Q: What does HSE06, as a correction to r²SCAN give for the (110) surface of MgO [F-43m]?
A: The depth of the HSE06 conduction band minimum below the vacuum level is 1.73 eV and the ionization energy of the lowest-energy surface (HSE06) is 7.00 eV.
Measurements on MgO (Fm-3m) find a surface ionisation energy of 6.7 eV (MIES). Measurements on MgO (rocksalt, Fm-3m) find a surface electron affinity of 0.85 eV (300 K).